compound & symmetry & functional & remark & result \\
\hline
Ba$_8$MnZr$_7$O$_{24}$ & No. 221 & r2SCAN0 & - & magnetic moment 0.00 μB/formula unit \\
tin carbide & No. 225 & r2SCAN+rVV10 & - & magnetic moment 0.00 μB per formula unit \\
VWSe$_4$ & No. 59 & r2SCAN+rVV10 & - & magnetic moment 0.00 μB/formula unit \\
CsFeO$_2$ & No. 62 & DFT (PBE) & - & net moment 0.00 μB/formula unit \\
CsCu2SnCl8 & P-1 & r2SCAN+rVV10 & - & magnetic moment 0.00 μB per formula unit \\
Sc$_6$Co$_2$Ni$_3$Pt & No. 107 & r2SCAN meta-GGA & another spin order may be lower & magnetic moment 1.84 μB per formula unit \\
lithium tetrafluoroaluminate & No. 66 & r2SCAN+rVV10 & - & total magnetic moment per formula unit 0.00 μB \\
LiMn$_3$O$_4$ & No. 65 & r2SCAN+U & - & net magnetic moment 0.00 μB per formula unit \\
CeIrGa & Pnma & r2SCAN meta-GGA & the magnetic order is undecided & total spin moment 0.2 μB per formula unit \\
Li$_6$OF$_4$ & No. 12 & r2SCAN meta-GGA & - & magnetic moment per formula unit 0.00 μB \\
Rb$_4$Cr$_3$Cl$_{10}$ & No. 2 & r2SCAN+U+rVV10 & - & total spin moment 0.00 μB/formula unit \\
MgIr$_2$CoC & No. 123 & BLYP & doubtful; another spin order may be lower & total magnetic moment per formula unit 1.13 μB \\
SrGa$_4$ & No. 139 & r2SCAN meta-GGA & - & magnetic moment per formula unit 0.00 μB \\
ytterbium manganite & No. 62 & r2SCAN+U & the magnetic order is undecided & total moment μ$_{tot}$ 3.0 μB per formula unit \\
beryllium chloride & No. 199 & r2SCAN0 & - & total spin moment per formula unit 0.00 μB \\
RaSnSeS$_2$ & No. 62 & HSE06+D3 & - & net magnetic moment 0.00 μB/formula unit \\
Cu$_2$FeO$_2$(BO$_3$) & No. 1 & r2SCAN+U & - & magnetic moment 0.00 μB/formula unit \\
Cs$_2$KPbF$_8$ & No. 10 & r2SCAN meta-GGA & - & total magnetic moment 1.00 μB/formula unit \\
NaCaAlH$_6$ & No. 216 & DFT (PBEsol) & - & total spin moment per formula unit 0.00 μB \\
KCuPO$_4$·H$_2$O & No. 14 & r2SCAN meta-GGA & - & total magnetic moment 0.00 μB/formula unit \\
TlI & F-43m & DFT (PBE) & - & total magnetic moment per formula unit 0.00 μB \\
LiScZrRu & F-43m & DFT (PBE) & - & total magnetic moment 0.00 μB/formula unit \\
NbMnAs & P-62m & HSE06 hybrid DFT & not the ground state & magnetic moment 3.72 μB per formula unit \\
LaAsS & No. 62 & r2SCAN meta-GGA & - & magnetic moment per formula unit 0.00 μB \\
FeCrBr$_6$ & No. 146 & r2SCAN+rVV10 & - & total magnetic moment 0.00 μB per formula unit \\
Cr2OSI2 & Pmm2 & B3LYP & another spin order may be lower & net moment 6.0 μB/formula unit \\
Ta$_7$Ru$_5$ & No. 164 & r2SCAN meta-GGA & the magnetic order is undecided & magnetic moment 0.90 μB per formula unit \\
Ba$_3$VO$_5$ & No. 140 & r2SCAN+U & the magnetic order is undecided & magnetic moment 0.00 μB per formula unit \\
MnPtGe & No. 194 & r2SCAN meta-GGA & - & total spin moment 4.18 μB/formula unit \\
Y4Ir3 & I-43d & r2SCAN meta-GGA & - & net magnetic moment 0.00 μB per formula unit \\
Rb$_4$SeBr$_2$ & No. 141 & r2SCAN+rVV10 & - & net magnetic moment 0.00 μB/formula unit \\
NaBa$_3$S$_3$Br & No. 160 & vdW-DF-cx & - & total magnetic moment 0.00 μB/formula unit \\